We ran PET-OMat-S (machine-learned potential) on ordered AlP0.8Sb0.2 (R3m) and found that its compression modulus is 72 GPa.
When C13H10Br2FNO (P-1) is calculated with r²SCAN+rVV10, the compression modulus is 12 GPa.
We ran r2SCAN on Ta2WMo6 (C2/m) and found that its compression modulus is 263 GPa.
When Ca5Mo2N7 (P-1) is calculated with r2SCAN, the compression modulus is 85 GPa.
When Ti5Co6Ni (Immm) is calculated with MACE-MPA-0 (machine-learned potential), the compression modulus is 170 GPa.
When Ba2Pt6GeB (R-3m) is calculated with r2SCAN, the compression modulus is 126 GPa.
We ran r2SCAN on LiSiBO4 (I-4) and found that its compression modulus is 102 GPa.
We ran r2SCAN on LaRhSiN (P4/nmm) and found that its compression modulus is 159 GPa.